DFT results

1. SnZrHfO6 in P-1: r2SCAN+rVV10 net magnetic moment per f.u. 0.00 μ_B
2. Fe2As in P4/nmm: revPBE (remark: other calculations of this phase find no net moment) net magnetic moment per f.u. 3.22 μ_B